First-principles data

r2SCAN+rVV10 run on MnPSe4 in C2/m, absolute temperature 300 K finished: median vg of heat-carrying phonons along the κ_max direction = 2.4 km/s, median relaxation time of heat-carrying phonons along the highest-κ direction = 16 ps
r2SCAN+rVV10 run on chalcopyrite SnMgAs2 finished: incompressibility = 55 GPa
GGA-PBEsol run on ZrS2 in P63mc, substitutional Y on the Zr site, substitution level 1/8 (remark: doubtful: it includes the strain energy of another functional's geometry) finished: energy of substitution = 0.48 eV
r²SCAN run on La3Ge5 in Cmcm finished: ε2^inter(3 eV) = 16, ε2^inter(5 eV) = 9.7
GGA-PBEsol run on Ta2Ba3O8 in R-3m finished: G_VRH = 25.50 GPa, polycrystalline Young's modulus (Hill) = 68.73 GPa, elastic constant C11 = 96.54 GPa, elastic constant C12 = 43.59 GPa, elastic constant C13 = 64.29 GPa
r2SCAN+rVV10 run on ZrTi2Se2Te4 in P3m1, (0001) plane strained biaxially by +1.6% finished: electronic DOS in a window of about ±0.2 eV centered on the Fermi energy = 0.541 states/eV per atom, energy relative to the unstrained structure = 4.994 meV atom⁻¹, mean biaxial stress (tension positive) = 1.775 GPa
r²SCAN run on Y2Ir3CuP4 in P-4m2 finished: dNN(Ir–P) = 2.33 Å, dNN(Cu–P) = 2.43 Å, dNN(Y–P) = 3.10 Å
r2SCAN+rVV10 run on MnMg2N2 in Ibam finished: site magnetic moment (max.) = 3.68 μB, magnetisation μ0M = 0.00 T, energy advantage of parallel spin alignment over the best alternative arrangement = -450 meV per magnetic atom
r²SCAN run on Mg2Ru5SiP2 in P4/mbm finished: ρλ figure of merit along the worst transport axis = 28.5 ×10⁻¹⁶ Ω m²
r2SCAN+rVV10 run on amorphous Zn0.56In0.44O1.22 (remark: a learned potential made the glass) finished: cv (harmonic, 500 K) = 0.477 J/(g K), cv (harmonic, 600 K) = 0.489 J/(g K)
r²SCAN run on WC-type VN finished: lattice constant a = 2.727 Å, c-axis lattice parameter = 2.634 Å, calculated density = 6.356 g/cm³, mean nearest-neighbour distance = 2.053 Å, mean nearest-neighbour (NN) distance of vanadium for a coordination number of 6 = 2.053 Å; vs measured: VN (B1 rock-salt, Fm-3m): density = 6.04 g/cm³ (directly measured, not X-ray)
HSE06 + SOC run on CaSnSiO5 in C2/c, electrons finished: Seebeck coefficient (1e+18 cm⁻³ doping, 900 K) = -529 μV/K, Seebeck coefficient (1e+19 cm⁻³ doping, 900 K) = -332 μV/K, Seebeck coefficient (1e+20 cm⁻³ doping, 900 K) = -151 μV/K
HSE06 + SOC run on rhombohedral alite (Ca3SiO5), conduction electrons finished: Seebeck coefficient (1e+18 cm⁻³ doping, 600 K) = -489 μV/K, Seebeck coefficient (1e+19 cm⁻³ doping, 600 K) = -293 μV/K, Seebeck coefficient (1e+20 cm⁻³ doping, 600 K) = -121 μV/K
HSE run on VMoCr2N4 in P3m1, (0001) in-plane biaxial strain of +2.4%, no out-of-plane cell relaxation finished: calculated E_gap = 0.00 eV
r2SCAN+rVV10 run on AgBaTeF(101) in P4/nmm, Te-terminated, with AgF beneath finished: surface energy = 0.64 J/m^2
HSE run on VKF4 in Pna21 finished: calculated E_gap = 3.63 eV
r²SCAN run on Nb2B3 in Cmcm, single sulfur impurity atom (remark: it replaces Nb) finished: enthalpy of solution at saturation = 3.99 eV, solute-induced volume change = 1.6 Å³ per solute atom
r2SCAN+D3(BJ) run on RuPbO3 in P21/m, P = 4 GPa finished: mh* (harmonic average over directions) = 0.507 m0
r2SCAN+rVV10 with HSE06 band edges run on GaSe in P-6m2, substitutional F on the Se site, 2g (0, 0, 0.35), in the defect's most favourable growth limit finished: E_form (EF at midgap) = 1.66 eV
r2SCAN+rVV10 run on SnSO4 in Pnma finished: incompressibility = 30 GPa
r²SCAN run on ZnCuBaF7 in P21/c finished: calculated E_gap = 1.43 eV
r2SCAN+rVV10 with HSE06 band edges run on Nb2B3(010)/Cu3NbSe4(110) interface (remark: this method failed a lab check: a barrier's change between two metals on one substrate) finished: n-SBH = 0.933 eV, p-SBH = 1.22 eV
r2SCAN+U+rVV10 run on MnCuNa2I6 in R3 finished: magnetisation μ0M = 0.14 T, spin polarization of the density of states at the Fermi level = 99 %
r²SCAN run on Mn3Zn in P4/mmm finished: number of 3d electrons per manganese atom in filled states = 5.6, occupied Mn 3d band center relative to the Fermi level = -3.47 eV, number of 3d electrons per zinc atom in filled states = 9.9, occupied Zn 3d band center relative to the Fermi level = -7.58 eV
r²SCAN run on LiEuSiO4 in P21/c finished: VBM offset between the two spin channels = 0.49 eV, fully spin-polarised energy range at the bottom of the conduction band = 3.90 eV
r²SCAN run on InCu2BSe4 in I-4 finished: one-dimensional rms displacement of Cu atoms at 0 K = 0.053 Å, one-dimensional rms displacement of In atoms at 0 K = 0.040 Å, one-dimensional rms displacement of B atoms at 0 K = 0.061 Å, one-dimensional rms displacement of Se atoms at 0 K = 0.041 Å
r2SCAN+U shifted to the HSE06 gap run on Mn2Cu2O7 in C2/c finished: refractive index extrapolated to infinite wavelength = 2.51, ion-clamped dielectric constant = 6.31, refractive index at 589 nm = 2.78, long-wavelength birefringence = 0.551, birefringence (λ = 589 nm) = 0.735, energy at which direct absorption first reaches 1 per micrometre = 2.58 eV
GGA-PBEsol run on LaAuAl5 in P4/mmm finished: elastic constant C33 = 164.8 GPa, elastic constant C44 = 41.10 GPa, Poisson's ratio (Voigt–Reuss–Hill average) = 0.243, isotropic aggregate VP = 5.129 km/s, polycrystalline transverse sound velocity = 2.987 km/s, θD from the mean sound velocity = 364.6 K
r2SCAN+rVV10 with HSE06 band edges run on IrO2(110)/1L-WSSe (Se side down) junction (remark: this method failed a lab check: a barrier's change between two contacts, against spectra) finished: n-SBH = 1.86 eV, p-SBH = 0.0652 eV
r²SCAN run on Ni6Sc12P in Im-3 (remark: metallic, and in good metals electrons carry most of the heat) finished: bulk-to-shear modulus ratio = 2.60, speed of longitudinal sound waves = 5.35 km/s, transverse sound velocity = 2.70 km/s, mean acoustic wave velocity = 3.03 km/s, Debye temperature θD = 340 K, minimum lattice thermal conductivity = 0.85 W/mK
HSE run on Mn4Ce4SiGe3 in I4mm, P = 10 GPa finished: electronic DOS in a window of about ±0.4 eV centered on the Fermi energy = 0.687 states/eV per atom
r²SCAN run on SrMg5P4 in P-3m1 finished: volume per atom = 21.3 Å^3/atom